With r²SCAN, we obtain for melt-quenched amorphous Si0.39Y0.38La0.23O1.275N0.28 (remark: a learned potential made the glass) a formation energy per atom of -3.082 eV per atom. Calculations on amorphous Sb15Ge9Se76 with r²SCAN+D3 (remark: a learned potential made the glass) yield a formation energy per atom of -0.085 eV per atom. With r²SCAN+D3, we obtain for amorphous Sb18Ga13Te45.5Se23.5 (remark: a learned potential made the glass) a formation energy per atom of -0.169 eV per atom.